DFT results

ordered Cs0.8K0.2Au [P4/mmm, No. 123] / HSE / calculated band gap 0.6 eV
MgHgCd2S4 [I-42m], Hg vacancy / r2SCAN+rVV10 with HSE06 band edges (remark: further charges may be stable) / transition level above valence band (+4/+2) 0.01 eV / transition level below conduction band (+4/+2) 2.20 eV / transition level above valence band (-1/-2) 1.23 eV / transition level below conduction band (-1/-2) 0.98 eV